DFT results

Task: estimate the r2SCAN meta-GGA result for orthorhombic LaCuAsP (Imm2, no. 44).
Answer: small-sphere absorption in water over the 400–700 nm range 9.9 μm²/μm³ and small-sphere absorption in water over the 700–1350 nm range 4.8 μm²/μm³

Task: estimate the r2SCAN+rVV10 result for PtIrS4 (C2/m).
Answer: small-sphere absorption in water over the 400–700 nm range 12 μm²/μm³ and small-sphere absorption in water over the 700–1350 nm range 7.8 μm²/μm³

Task: estimate the r2SCAN+rVV10 result for monoclinic Y$_{6}$SnAs$_{2}$Te$_{3}$ (C2/m, no. 12).
Answer: small-sphere absorption in water over the 400–700 nm range 13 μm²/μm³ and small-sphere absorption in water over the 700–1350 nm range 10 μm²/μm³

Q: What does r2SCAN meta-GGA give for rhombohedral Mg$_{8}$Ag$_{6}$Zn (R-3, no. 148)?
A: The small-sphere absorption in water over the 400–700 nm range is 21 μm²/μm³ and the small-sphere absorption in water over the 700–1350 nm range is 3.5 μm²/μm³.